Calculated properties

Ge1 In4 S4 (Pa-3); DFT (r2SCAN); avg. Bader charge (In): 1.06 e; avg. Bader charge (Ge): -0.42 e; avg. Bader charge (S): -0.96 e
Ag1 O6 Sb1 W1 (P-31c); DFT (r2SCAN); avg. Bader charge (Ag): 0.81 e; avg. Bader charge (W): 3.11 e; avg. Bader charge (Sb): 3.06 e; avg. Bader charge (O): -1.16 e
Ag1 Ba1 Sn1 Te3 (P2_1/m); r2SCAN+rVV10; avg. Bader charge (Ag): 0.05 e; avg. Bader charge (Ba): 1.38 e; avg. Bader charge (Sn): 0.83 e; avg. Bader charge (Te): -0.75 e
C3 Ge3 V4 Zr2 (C2/c); DFT (r2SCAN); avg. Bader charge (Zr): 1.69 e; avg. Bader charge (V): 1.25 e; avg. Bader charge (Ge): -0.91 e; avg. Bader charge (C): -1.89 e
C1 Fe1 Pd1 Sc2 (P4/mmm); DFT (r2SCAN); avg. Bader charge (Sc): 1.65 e; avg. Bader charge (Fe): 0.15 e; avg. Bader charge (Pd): -1.58 e; avg. Bader charge (C): -1.88 e
Cl8 Na1 Sn2 Y1 (P2/m); r2SCAN+rVV10; avg. Bader charge (Na): 0.89 e; avg. Bader charge (Y): 2.19 e; avg. Bader charge (Sn): 1.37 e; avg. Bader charge (Cl): -0.73 e
IrCuZn4 (Cmcm); DFT (r2SCAN); avg. Bader charge (Ir): -1.04 e; avg. Bader charge (Cu): -0.03 e; avg. Bader charge (Zn): 0.27 e
Cs2 F8 Pa1 Tl1 (I-4m2); DFT (r2SCAN); avg. Bader charge (Cs): 0.93 e; avg. Bader charge (Tl): 0.91 e; avg. Bader charge (Pa): 3.28 e; avg. Bader charge (F): -0.76 e
C1 Ga1 Ta1 V1 (P-6m2); DFT (r2SCAN); avg. Bader charge (Ta): 1.30 e; avg. Bader charge (V): 1.25 e; avg. Bader charge (Ga): -0.65 e; avg. Bader charge (C): -1.90 e
Ga1 Se1 (C2/m); r2SCAN+rVV10; avg. Bader charge (Ga): 0.76 e; avg. Bader charge (Se): -0.76 e
Ba2 O6 Os1 Sm1 (Fm-3m); DFT (r2SCAN); avg. Bader charge (Ba): 1.59 e; avg. Bader charge (Sm): 2.13 e; avg. Bader charge (Os): 2.36 e; avg. Bader charge (O): -1.28 e
monoclinic Zn3(BO3)2; DFT (r2SCAN); avg. Bader charge (Zn): 1.37 e; avg. Bader charge (B): 2.42 e; avg. Bader charge (O): -1.49 e
Sc3TiGa4 (Pmma); DFT (r2SCAN); avg. Bader charge (Sc): 1.34 e; avg. Bader charge (Ti): 0.93 e; avg. Bader charge (Ga): -1.24 e
Tl3CmS3 (P2_1/m); r2SCAN+rVV10; avg. Bader charge (Tl): 0.53 e; average QTAIM charge on Cm: 1.83 e; avg. Bader charge (S): -1.14 e
Ba2 Pd1 Pt2 (C2/c); DFT (r2SCAN); avg. Bader charge (Ba): 1.23 e; avg. Bader charge (Pd): -0.56 e; avg. Bader charge (Pt): -0.95 e
Li3Tl3PdO8 (R-3m); DFT (r2SCAN); avg. Bader charge (Li): 0.91 e; avg. Bader charge (Tl): 1.52 e; avg. Bader charge (Pd): 1.47 e; avg. Bader charge (O): -1.10 e
Au1 Ni1 Zr4 (P4/mcc); DFT (r2SCAN); avg. Bader charge (Zr): 0.81 e; avg. Bader charge (Ni): -1.66 e; avg. Bader charge (Au): -1.58 e
Cu3Zn (Imm2); DFT (r2SCAN); avg. Bader charge (Cu): -0.06 e; avg. Bader charge (Zn): 0.19 e
Cr1 Ir2 Na2 S6 (C2/m); DFT (r2SCAN); avg. Bader charge (Na): 0.86 e; avg. Bader charge (Cr): 1.39 e; avg. Bader charge (Ir): 0.66 e; avg. Bader charge (S): -0.74 e
MoRh2Ir (Ama2); DFT (r2SCAN); avg. Bader charge (Mo): 1.10 e; avg. Bader charge (Rh): -0.28 e; avg. Bader charge (Ir): -0.53 e
Fe1 Hf2 Pd1 (P4/mmm); DFT (r2SCAN); avg. Bader charge (Hf): 1.36 e; avg. Bader charge (Fe): -1.26 e; avg. Bader charge (Pd): -1.47 e
Ca3 Sb4 Zn2 (C2/m); r2SCAN+rVV10; avg. Bader charge (Ca): 1.40 e; avg. Bader charge (Zn): 0.19 e; avg. Bader charge (Sb): -1.15 e
NaLi4Cu3F12 (Im-3); DFT (r2SCAN); avg. Bader charge (Na): 0.92 e; avg. Bader charge (Li): 0.92 e; avg. Bader charge (Cu): 1.45 e; avg. Bader charge (F): -0.74 e
Y2MgHfN (P4/mmm); DFT (r2SCAN); avg. Bader charge (Y): 1.26 e; avg. Bader charge (Mg): 0.35 e; avg. Bader charge (Hf): -0.79 e; avg. Bader charge (N): -2.09 e